Computed values

Q: What does r²SCAN+rVV10 give for the 193Ir Mössbauer spectrum of K2IrBr4Cl2 (space group C2/m)?
A: The Ir Mössbauer isomer shift with respect to iridium metal is -1.13 mm/s.

Task: estimate the r2SCAN result for the 193Ir Mössbauer spectrum of La8CoIr2 (space group C2/m).
Answer: Ir Mössbauer isomer shift with respect to iridium metal 3.12 mm/s

Task: estimate the r2SCAN result for the 193Ir Mössbauer spectrum of Ti4IrSb2 (space group I4/mcm).
Answer: Ir Mössbauer isomer shift with respect to iridium metal 2.44 mm/s

Task: estimate the r2SCAN result for the 193Ir Mössbauer spectrum of SrRhIr2Ga4 (space group R-3m).
Answer: Ir Mössbauer isomer shift with respect to iridium metal -0.24 mm/s